First-principles data

## Cs2Fe2P3O8F7 [Aea2, No. 41]
r²SCAN+U and HSE06 results
remark: has imaginary modes
high-frequency relative permittivity: 2.39
real part of the refractive index: 1.55
optical anisotropy Δn: 0.067
sub-gap reflectivity R: 0.046
electronic polarizability: 26.4 Å³ per formula unit
highest polar longitudinal optical phonon frequency: 1314 cm⁻¹

## CaTa2O6 [P-31m, No. 162]
HSE results
high-frequency relative permittivity: 3.74
real part of the refractive index: 1.94
optical anisotropy Δn: 0.298
sub-gap reflectivity R: 0.102
electronic polarizability: 13.6 Å³ per formula unit